MgZnPd₆Cu₄ (P3̄m1, no. 164), m/n superlattice, m = 1, n = 1
functional: SevenNet-l3i5 (machine-learned potential)
elastic constant C44: 24.86 GPa
Poisson's ratio from the Hill-averaged bulk and shear moduli: 0.420
longitudinal wave speed c_L in a polycrystal: 4.174 km s⁻¹
polycrystalline transverse sound velocity: 1.548 km s⁻¹
Debye temperature derived from elastic moduli: 216.2 K

Pb3Si4Ge7 (R3m)
functional: PET-MAD-S 1.6 (machine-learned potential)
elastic constant C44: 26.27 GPa
Poisson's ratio from the Hill-averaged bulk and shear moduli: 0.281
longitudinal wave speed c_L in a polycrystal: 4.116 km s⁻¹
polycrystalline transverse sound velocity: 2.272 km s⁻¹
Debye temperature derived from elastic moduli: 255.5 K

Mo₃AsP₂ (P6̄m2, no. 187)
functional: PET-OMat-S (machine-learned potential)
elastic constant C44: 163.4 GPa
Poisson's ratio from the Hill-averaged bulk and shear moduli: 0.235
longitudinal wave speed c_L in a polycrystal: 6.874 km s⁻¹
polycrystalline transverse sound velocity: 4.043 km s⁻¹
Debye temperature derived from elastic moduli: 540.1 K

MgV₂B₆ (P6/mmm, no. 191)
functional: PET-OMat-S (machine-learned potential)
elastic constant C44: 180.4 GPa
Poisson's ratio from the Hill-averaged bulk and shear moduli: 0.146
longitudinal wave speed c_L in a polycrystal: 10.60 km s⁻¹
polycrystalline transverse sound velocity: 6.826 km s⁻¹
Debye temperature derived from elastic moduli: 1104 K

BaMgAg₅P₂ (P4/mmm, no. 123)
functional: MACE-MPA-0 (machine-learned potential)
elastic constant C44: 32.91 GPa
Poisson's ratio from the Hill-averaged bulk and shear moduli: 0.294
longitudinal wave speed c_L in a polycrystal: 3.930 km s⁻¹
polycrystalline transverse sound velocity: 2.124 km s⁻¹
Debye temperature derived from elastic moduli: 260.4 K

Al₅PSb₄ (I4̄, no. 82), pressure: 3 GPa
functional: PET-OMAD-S (machine-learned potential)
elastic constant C44: 39.06 GPa
Poisson's ratio from the Hill-averaged bulk and shear moduli: 0.314
longitudinal wave speed c_L in a polycrystal: 5.052 km s⁻¹
polycrystalline transverse sound velocity: 2.631 km s⁻¹
Debye temperature derived from elastic moduli: 296.7 K

CdZnPb2As4 (I-4)
functional: PET-OMat-S (machine-learned potential)
elastic constant C44: 27.52 GPa
Poisson's ratio from the Hill-averaged bulk and shear moduli: 0.304
longitudinal wave speed c_L in a polycrystal: 3.356 km s⁻¹
polycrystalline transverse sound velocity: 1.779 km s⁻¹
Debye temperature derived from elastic moduli: 191.7 K

LaYBi (P4/nmm)
functional: SevenNet-l3i5 (machine-learned potential)
elastic constant C44: 8.27 GPa
Poisson's ratio from the Hill-averaged bulk and shear moduli: 0.393
longitudinal wave speed c_L in a polycrystal: 3.011 km s⁻¹
polycrystalline transverse sound velocity: 1.265 km s⁻¹
Debye temperature derived from elastic moduli: 133.4 K

SrZrP₂O₈ (P3̄m1, no. 164)
functional: MACE-MPA-0+D3(BJ) (machine-learned potential)
elastic constant C44: 46.44 GPa
Poisson's ratio from the Hill-averaged bulk and shear moduli: 0.284
longitudinal wave speed c_L in a polycrystal: 5.688 km s⁻¹
polycrystalline transverse sound velocity: 3.124 km s⁻¹
Debye temperature derived from elastic moduli: 426.6 K

HgZn₃S₂Te₂ (P3m1, no. 156)
functional: Stillinger-Weber (force field)
elastic constant C44: 23.58 GPa
Poisson's ratio from the Hill-averaged bulk and shear moduli: 0.348
longitudinal wave speed c_L in a polycrystal: 4.563 km s⁻¹
polycrystalline transverse sound velocity: 2.204 km s⁻¹
Debye temperature derived from elastic moduli: 251.7 K

V₈W (I4/mmm, no. 139)
functional: PET-OMAD-S (machine-learned potential)
elastic constant C44: 7.15 GPa
Poisson's ratio from the Hill-averaged bulk and shear moduli: 0.454
longitudinal wave speed c_L in a polycrystal: 4.909 km s⁻¹
polycrystalline transverse sound velocity: 1.430 km s⁻¹
Debye temperature derived from elastic moduli: 205.1 K

Rh₂AlB₂ (I4/mmm, no. 139)
functional: MACE-MPA-0 (machine-learned potential)
elastic constant C44: 68.32 GPa
Poisson's ratio from the Hill-averaged bulk and shear moduli: 0.361
longitudinal wave speed c_L in a polycrystal: 6.450 km s⁻¹
polycrystalline transverse sound velocity: 3.005 km s⁻¹
Debye temperature derived from elastic moduli: 453.4 K